Q: What does DFT-HSE06 give for Cs2SrZn2Se3S (space group Cm)?
A: The unit cell volume is 559.6 Å³ and the number of atoms in the cell is 18.

Task: estimate the revTPSS result for cubic potassium fluoride (space group No. 225).
Answer: unit cell volume (8 atoms) 156.6 Å³

Task: estimate the SevenNet-l3i5+D3(BJ) (machine-learned potential) result for ZnSiO3 (space group Pnc2).
Answer: cell volume V (20 atoms) 176.0 Å³ and volume per atom 8.798 Å³

Q: What does DFT-r2SCAN give for orthorhombic B5N4P (space group No. 44)?
A: The volume of the unit cell (Z = 2) is 139.3 Å³.

Q: What does DFT-r2SCAN give for cubic zirconium diselenide (space group No. 227)?
A: The cell volume V is 1280 Å³ and the number of atoms in the cell is 48.

Task: estimate the MACE-MPA-0 (machine-learned potential) result for monoclinic cadmium metastannate (space group No. 11).
Answer: volume of the conventional unit cell (Z = 2) 156.3 Å³

Q: What does PET-OMat-S (machine-learned potential) give for tetragonal TaNbCo2Ge2 (space group No. 115)?
A: The unit cell volume is 93.26 Å³ and the number of atoms in the cell is 6.

Q: What does DFT-PBEsol give for Ti3C2Si MAX phase?
A: The unit cell volume is 141.5 Å³, the number of atoms in the cell is 12 and the volume per atom is 11.79 Å³.